Simulation summary

GaB3PAs3 (No. 8); DFT-PBEsol; unit cell volume: 239.8 Å³; number of atoms in the cell: 16
bismuth indate (No. 161); DFT (r2SCAN); unit cell volume (hexagonal axes): 434.9 Å³; number of atoms in the cell: 30
HfSnS2Se2 (Cm); optB88-vdW; unit cell volume (Z = 2): 300.3 Å³; volume per atom: 25.02 Å³
CuAl2Se3I (Cm); DFT (LDA); unit cell volume: 338.0 Å³; number of formula units Z: 2; volume per atom: 24.14 Å³